Computed values

Crystal  Space group  Functional  Remark  Result
InGa2Al3As6  P3m1, #156  GGA-PBEsol  -  unit cell volume 284.2 Å³; number of atoms in the cell 12
In2Ga3BSb6  P3m1  PET-MAD-S 1.6 (machine-learned potential)  -  unit cell volume (Z = 1) 348.1 Å³; volume per atom 29.01 Å³
ordered Sn0.5Ge0.5  Imm2, #44  LDA  -  unit cell volume (20 atoms) 567.3 Å³
CaCuPtSi2  I-4m2, #119  vdW-DF3-opt1  -  cell volume V 166.0 Å³; number of formula units Z 2; volume per atom 16.60 Å³
CoCuSn4  P4/mmm, #123  mBEEF  -  conventional cell volume (6 atoms) 121.3 Å³
La3PbO2  Fmmm, #69  HSE06  -  cell volume V (Z = 4) 569.2 Å³; volume per atom 23.72 Å³
LiBaAs  P-6m2, #187  r²SCAN  -  unit cell volume 81.57 Å³; number of atoms in the cell 3
defect chalcopyrite ZnGa2Se4  I-4  r2SCAN+rVV10  -  conventional cell volume (Z = 2) 332.8 Å³; volume per atom 23.77 Å³
double perovskite Sr2YOsO6  -  r²SCAN  -  unit cell volume 275.6 Å³; number of formula units Z 2; volume per atom 13.78 Å³
FeCo2Ga4  I4/mmm  BEEF-vdW  -  conventional cell volume 188.3 Å³; number of atoms in the cell 14; volume per atom 13.45 Å³
BiSb  R3m, #160  LDA  -  cell volume V (hexagonal axes, 6 atoms) 189.9 Å³
WSi2  Pnma, #62  PET-OMat-S (machine-learned potential)  -  conventional cell volume 171.9 Å³; number of atoms in the cell 12
LiPtAgGa  F-43m, #216  GGA-PBEsol  -  unit cell volume (Z = 4) 235.9 Å³
Sr3SbBO3  P63/mmc  r2SCAN+rVV10  -  unit cell volume (Z = 2) 333.8 Å³
Ru2Ta2C3  C2/m, #12  MACE-MPA-0 (machine-learned potential)  -  conventional cell volume (Z = 2) 162.9 Å³; volume per atom 11.64 Å³
CuScNb7TcO21  P1, #1  r²SCAN  -  volume of the unit cell 344.7 Å³; number of atoms in the cell 31; volume per atom 11.12 Å³
LiAlS2  R-3m, #166  PET-OMat-S (machine-learned potential)  -  cell volume V (hexagonal axes) 192.2 Å³; number of formula units Z 3; volume per atom 16.02 Å³
4H-SnSe2  -  PET-MAD-S 1.6+D3(BJ) (machine-learned potential)  -  conventional cell volume 156.8 Å³; number of atoms in the cell 6
Fe5Ni  C2/m, #12  PET-OMat-S (machine-learned potential)  -  unit cell volume 138.9 Å³; number of formula units Z 2
TaPd2Zn  P4/mmm, #123  MACE-MPA-0 (machine-learned potential)  -  volume of the unit cell 61.96 Å³; number of formula units Z 1
As2Se3  R-3m, #166  LDA  -  conventional cell volume (hexagonal axes) 324.9 Å³; number of formula units Z 3; volume per atom 21.66 Å³
La2CeYTi2O10  Pm, #6  r²SCAN  -  unit cell volume 236.8 Å³; number of formula units Z 1
Cd3Hg3S2Se4  P1  Stillinger-Weber (force field)  -  volume of the conventional unit cell (12 atoms) 322.9 Å³
Rb2Ti2O5  C2/m, #12  r2SCAN+U  -  conventional cell volume (18 atoms) 300.1 Å³; volume per atom 16.67 Å³
ZnGaS2Cl  P2/m, #10  PET-OMAD-S (machine-learned potential)  -  volume of the unit cell (5 atoms) 98.64 Å³
Pd5Au7  C2/m  r2SCAN+rVV10  -  unit cell volume (24 atoms) 386.9 Å³
K  Im-3m, #229  GGA-PBEsol  -  cell volume (2 atoms) 141.7 Å³
NaAcS2  I4_1/amd, #141  r²SCAN  -  unit cell volume (16 atoms) 444.3 Å³
GaS2  P1, #1  HSE06  doubtful  cell volume (Z = 2) 143.4 Å³
ζ′-Ag2Ga  -  PET-OMat-S (machine-learned potential)  -  unit cell volume (Z = 3) 156.1 Å³
Ba7Pd4Pt  Cm  r²SCAN  -  unit cell volume (Z = 2) 879.6 Å³; volume per atom 36.65 Å³
CsLiNpSe2S  Cmcm, #63  r²SCAN  -  conventional cell volume (Z = 4) 702.7 Å³